Calculated properties

formula	space group	theory	result
monoclinic Zn₃AsCl₃	Pm	LDA	calculated minimum direct band gap 0.929 eV
orthorhombic barium disilicate	Cmce	r2SCAN	compression modulus 121 GPa